Computed values

1. potassium hexachloromanganate(IV) [Fm-3m]: r2SCAN+U and HSE06 band center of the strongest IR absorption 352 1/cm, intensity of the strongest IR band 669 km/mol, total integrated IR intensity 959 km/mol, ω_LO,max 373 1/cm
2. C4H10Cl4NbS2 [P21]: r2SCAN+rVV10 shifted to the HSE06 gap calculated absorption edge offset above E_g 0.01 eV, direct optical absorption onset E_onset at 10 μm⁻¹ 4.16 eV, coefficient of direct absorption for 589 nm light 0.11 per μm, limiting efficiency of a 0.5-micrometre-thick solar cell based on the direct absorption spectrum 6.6 %